{"compound": "HgCd7Te8", "space_group": "F-43m", "system": "cadmium vacancy, 24g site at (0.0, 0.25, 0.25), under growth conditions most favorable to the defect", "method": "r2SCAN+rVV10 with HSE06 band edges", "defect formation energy at the valence band maximum (q = +2) [eV]": 1.60, "defect formation energy at the valence band maximum (q = 0) [eV]": 1.52, "defect formation energy at the valence band maximum (q = -2) [eV]": 2.41}
{"compound": "Ti6FeZn5", "space_group": "Immm", "method": "r2SCAN", "magnetic moment [μB/atom]": 0.00}
{"compound": "NaGdCr2O8", "space_group": "I-4m2", "method": "r2SCAN with spin–orbit coupling", "spin magnetization [T]": 0.50}
{"compound": "TaZn8", "space_group": "I4/mmm", "system": "(100) surface, 4.1 Å film", "method": "r2SCAN+SOC", "mean density of states in a window of roughly ±0.2 eV centred on E_F [states/eV per atom]": 0.572}
{"compound": "Sc6NS5", "space_group": "C2/m", "method": "r2SCAN", "hyperbolic bandwidth [eV]": 0.00, "average interband contribution to Im(ε) in the 800–2500 nm range": 23}
{"compound": "SrPdP", "space_group": "P6_3/mmc", "method": "PET-MAD-S 1.6 (machine-learned potential)", "Hill-averaged shear modulus G_H [GPa]": 33.64, "polycrystalline Young's modulus (Hill) [GPa]": 87.91, "elastic constant C11 [GPa]": 142.6, "elastic constant C12 [GPa]": 79.03, "elastic constant C13 [GPa]": 41.28, "elastic constant C33 [GPa]": 99.38}
{"compound": "Ti2Mo2N3", "space_group": "I4/mmm", "system": "(100) surface, 6.3 Å film", "method": "SevenNet-l3i5 (machine-learned potential)", "γ_surf [J/m²]": 1.46}
{"compound": "amorphous GeO2", "system": "interstitial Na, mean over sites", "method": "HSE06", "remark": "this method failed its lab check; a learned potential made the glass; only 2 of 6 sites gave a value", "(+/0) defect level above the top of the valence band [eV]": 5.17, "(+/0) defect level below the bottom of the conduction band [eV]": 0.11}
{"compound": "C24H38Br2NiO2P2", "space_group": "P-1", "method": "r2SCAN+rVV10", "absolute value of the nuclear quadrupole coupling constant of bromine [MHz]": 301, "Br NQR frequency ν_NQR (highest line) [MHz]": 152}
{"compound": "Sc4GeTe3", "space_group": "I4/mmm", "method": "r2SCAN", "V/N [A^3/atom]": 24.5}
{"compound": "CaSc4Zn5(101) surface", "space_group": "P4/mmm", "system": "9.9 Å thick layer", "method": "HSE06", "remark": "doubtful: it includes the strain energy of another functional's geometry", "γ_surf [J/m²]": 1.40}
{"compound": "TiIrCu", "space_group": "Cmcm", "system": "pressure: 5 GPa", "method": "PBEsol", "mean density of states in a window of roughly ±0.2 eV centred on E_F [states/eV per atom]": 0.405}